Computed values

| compound | symmetry | method | volume of the unit cell (72 atoms) [Å³] | volume per atom [Å³] |
|---|---|---|---|---|
| silicon diselenide | Fdd2, orthorhombic | MACE-MPA-0 (machine-learned potential) | 2236 | 31.05 |